First-principles data

SrMgBi (I4/mmm) was studied in PBEsol, where its unit-cell volume (12 atoms) equals 365.3 Å³.
MgIn2S4 (Imma) was studied in optB88-vdW, where its unit-cell volume (28 atoms) equals 633.9 Å³.
Within r2SCAN+rVV10, Ba2SrPd4Bi3 (P-4m2) is found to have a unit-cell volume (Z = 1) of 269.0 Å³.
MoIr (P4/mmm, No. 123) was studied in r²SCAN, where its unit-cell volume equals 29.50 Å³, its number of formula units Z equals 1 and its volume per atom equals 14.75 Å³.
Within LDA, Ga2AlP3 (P3m1, No. 156) is found to have a unit-cell volume (6 atoms) of 118.9 Å³.
SrCa3LuYHf8Cu3Te6 (I4/mmm) was studied in PBEsol, where its unit-cell volume (Z = 4) equals 2266 Å³.
GaAlP2 (R3m, No. 160) was studied in LDA, where its unit-cell volume (hexagonal axes) equals 241.1 Å³ and its number of formula units Z equals 3.
CaV2Se4 (C2/m) was studied in r²SCAN, where its unit-cell volume equals 319.0 Å³ and its number of formula units Z equals 2.
fluorite-type LaH2 was studied in PET-OMat-S (machine-learned potential), where its unit-cell volume equals 180.6 Å³ and its number of atoms in the cell equals 12.
Within PBEsol, Zr6FeTe2 (P-62m, No. 189) is found to have a unit-cell volume of 183.6 Å³ and a number of atoms in the cell of 9.
Within PBE, BaNiSn4 (Pnma) is found to have a unit-cell volume of 685.2 Å³ and a number of formula units Z of 4.
Ta4Zr3TiSi4 (C2/m, No. 12) was studied in HSE06, where its unit-cell volume equals 408.2 Å³ and its number of formula units Z equals 2.